GGA-PBE gives CuCr2S4 (Pbam) a unit-cell volume of 230.7 Å³ and a number of formula units Z of 2.

r²SCAN gives triclinic Co4Pd3Pt3Ni2 (P1) a volume of the unit cell (12 atoms) of 158.9 Å³.

PET-OMAD-S+D3(BJ) (machine-learned potential) predicts that trigonal Ca2Al2Se3Te2 (P-3m1) has a cell volume (Z = 1) of 242.6 Å³.

GGA-PBE gives Ge5SSeTe3 (I4mm) a unit cell volume (20 atoms) of 514.6 Å³ and a volume per atom of 25.73 Å³.

r²SCAN predicts that tetragonal Ba2Ca2Fe4O9 (P4/mmm) has a unit cell volume of 225.9 Å³ and a number of atoms in the cell of 17.

PBE+D3(BJ) predicts that monoclinic Mg2ZnCl6 (C2/m) has a cell volume (Z = 2) of 392.8 Å³.

r²SCAN gives tetragonal Ga2SiAs (P-4m2) a unit cell volume (Z = 1) of 89.28 Å³.

GGA-PBE gives TiSiSb (P4/nmm) a cell volume of 108.8 Å³, a number of atoms in the cell of 6 and a volume per atom of 18.13 Å³.

r²SCAN+U+rVV10 gives orthorhombic Na4MnCl5 (Cmcm) a unit cell volume (Z = 4) of 863.2 Å³.

r²SCAN predicts that tetragonal TiSnO3 (I4) has a unit-cell volume of 583.6 Å³, a number of atoms in the cell of 40 and a volume per atom of 14.59 Å³.

r²SCAN predicts that monoclinic AuBS2 (P21) has a unit cell volume (8 atoms) of 145.1 Å³.

GGA-PBE predicts that tetragonal LaRh4B4 (P42/n) has a cell volume of 232.7 Å³ and a number of atoms in the cell of 18.